First-principles data

At the r2SCAN level, cubic InY7 (Fm-3m) shows a L* (CIELAB colour) of 79, a color coordinate a* of 2, a b* of 8 and a chroma (C*_ab) of 9.
According to r2SCAN, tetragonal Fe4HfZr3 (P4/mmm) has a L* (CIELAB colour) of 78, a color coordinate a* of 0.00, a b* of 2 and a chroma (C*_ab) of 2.
According to r2SCAN, orthorhombic Nb5Sb (Cmmm) has a L* (CIELAB colour) of 79, a color coordinate a* of 4, a b* of 5 and a chroma (C*_ab) of 6.
At the r2SCAN level, hexagonal BiRh2Sb (P-6m2) shows a L* (CIELAB colour) of 77, a color coordinate a* of 1, a b* of 12 and a chroma (C*_ab) of 12.
At the r2SCAN level, tetragonal Al2Mg5Sn (I4/mcm) shows a L* (CIELAB colour) of 89, a color coordinate a* of 0.00, a b* of -1 and a chroma (C*_ab) of 1.
According to r2SCAN, cubic CoS4Ti2 (Fd-3m) has a L* (CIELAB colour) of 60, a color coordinate a* of 0.00, a b* of -4 and a chroma (C*_ab) of 4.
At the r2SCAN level, YIrAl (Pbcm) shows a L* (CIELAB colour) of 77, a color coordinate a* of -1, a b* of 4 and a chroma (C*_ab) of 4.
According to r2SCAN, orthorhombic AlIr4Sc3 (Pmmm) has a L* (CIELAB colour) of 76, a color coordinate a* of 0.00, a b* of 10 and a chroma (C*_ab) of 10.